Calculated properties

## TmVO3 [Pnma]
r2SCAN+U results
stiffness coefficient c11: 389 GPa
stiffness coefficient c12: 151 GPa
stiffness coefficient c13: 168 GPa
stiffness coefficient c22: 305 GPa
stiffness coefficient c23: 124 GPa
stiffness coefficient c33: 317 GPa

## Zr2NbPt [Ama2]
r²SCAN results
unscreened free-electron (Drude) plasma energy: 4.00 eV
lowest unscreened intraband plasma energy over electric-field directions: 3.79 eV
lowest plasmon frequency: 13.34 eV
−ε′/ε″ (633 nm): 0.41
fraction of incident sunlight absorbed by an opaque specimen: 33 %
T_vis of a 10 nm film: 15 %

## Rb2TeSe [Pnma]
r2SCAN+rVV10 results
volume: 37.4 A^3/atom

## TiCo4In [F-43m]
r²SCAN results
magnetization: 0.92 T
P(EF): -33 %

## Ca2Cu2Ga3 [C2/m]
r²SCAN results
product of resistivity and electron mean free path along the least favourable axis: 24.1 ×10⁻¹⁶ Ω m²

## Ni9CuGe2 [P4/mmm]
r²SCAN results
product of resistivity and electron mean free path along the least favourable axis: 15.9 ×10⁻¹⁶ Ω m²
degree of spin polarization of the current: 10 %

## SrPdIO6 [C2]
r²SCAN results
mean-field ordering temperature: 18 K
Curie–Weiss temperature: -15 K
magnon bandwidth W: 10 meV
maximum magnon velocity v_max: 7.4 km/s

## delafossite AgScO2 [R-3m], interstitial Sc
r2SCAN with HSE06 band edges results
number of unpaired electrons (q = +3): 0.00
number of unpaired electrons (q = +2): 1
number of unpaired electrons (q = +1): 0.00
number of unpaired electrons (q = 0): 1
number of unpaired electrons (q = -1): 0.00
number of unpaired electrons (q = -2): 1

## Cd3ZnSSe3 [Amm2]
r²SCAN results
volume: 26.2 A^3/atom

## Ti5CoZn4 [P4/mmm]
PET-OMat-S (machine-learned potential) results
volume: 15.1 A^3/atom

## VNi2 [Cmcm]
AM05 results
net spin moment: 0.15 μB/atom

## YCo2Ga2B [P4/mmm]
r2SCAN + spin-orbit coupling results
magnetization due to electron spin: 0.24 T

## La2Co2Br [P-6m2]
r²SCAN results
magnitude of e²qQ/h at the Br site: 34.1 MHz
highest-frequency Br NQR line: 17.1 MHz

## C9H8CuN4O3 [P-1]
r2SCAN+rVV10 shifted to the HSE06 gap results
refractive index at 589 nm in a direction 32° from the b axis: 1.54
principal refractive index at 589 nm (17° from a): 1.73
index of refraction at 589 nm for light polarized 46° from the c-axis: 2.05

## TlGaO2Cl2 [C2/c]
r2SCAN+D3(BJ) results
mean bond length at the Tl site for 6-fold coordination: 2.398 angstrom
mean bond length at the Ga site for 6-fold coordination: 2.136 angstrom

## CoPd2Se4 [Imma]
r²SCAN results
product of resistivity and electron mean free path along the least favourable axis: 26.5 ×10⁻¹⁶ Ω m²

## Hf4Ru3Ir [I4/mmm]
r²SCAN results
reflectance dip wavelength: 450 nm
dip reflectance: 44 %

## Sr3AsN [C2/m]
r2SCAN+rVV10 results
average atomic basin volume of strontium from Bader analysis: 20.8 Å^3
average atomic basin volume of arsenic from Bader analysis: 50.5 Å^3
average atomic basin volume of nitrogen from Bader analysis: 17.9 Å^3

## Cs2NaInH6 [Fm-3m]
HSE06 results
calculated direct band gap: 2.63 eV
calculated fundamental gap including spin–orbit effects: 2.21 eV

## Zr4C2AsSe [P-6m2]
PBEsol results
E_form: -1.20 eV atom⁻¹

## CeAg3I8 [R-3m]
r2SCAN+rVV10 results
magnetization: 0.027 T
P(EF): -57 %

## Sc5ZrN4 [C2/m]
r²SCAN results
Re(ε) at 633 nm: -1.6
optical dielectric constant (imaginary part, 633 nm): 11

## CsBiMn2I8 [R-3]
r2SCAN+U+rVV10 results
volume: 42.0 A^3/atom

## VW2Si6 [I4/mmm]
r2SCAN+rVV10 results
DOS near EF (about ±0.4 eV): 0.241 states/eV per atom

## GaHBr [Immm]
HISS results
calculated minimum vertical band gap: 3.135 eV

## aluminum arsenide, interstitial Sb diffusion, zinc-blende, 1- charge state
CCSD(T) embedded in RPA+ results
remark: In r2SCAN a form with the displaced host atom further from the guest, or the host further rearranged, lies up to 0.6 eV below the lowest compact form
migration energy for three-dimensional diffusion: 0.73 eV

## W2MoGe3Si3(110) slab [I4mm], film 4.6 angstroms in thickness
PBEsol results
DOS near EF (about ±0.2 eV): 0.746 states/eV per atom

## CoPd4Cu [P4/mmm]
r²SCAN results
μ_Co: 2.28 μ_B

## Y3C2 [C2/m]
LDA results
DOS near EF (about ±0.4 eV): 0.507 states/eV per atom

## Sr6IrAu2 [Pnnm]
r²SCAN results
Sr–Ir nearest-neighbor distance: 2.93 angstrom
Sr–Au nearest-neighbor distance: 3.13 angstrom

## LaRu2Sb2 [P4/nmm]
r²SCAN results
stiffness coefficient c11: 194 GPa
stiffness coefficient c12: 95.9 GPa
stiffness coefficient c13: 104 GPa
stiffness coefficient c33: 198 GPa
stiffness coefficient c44: 43.1 GPa
stiffness coefficient c66: 42.0 GPa

## Cs3OI [Pm-3m]
PBEsol+D4 results
E_form: -1.37 eV atom⁻¹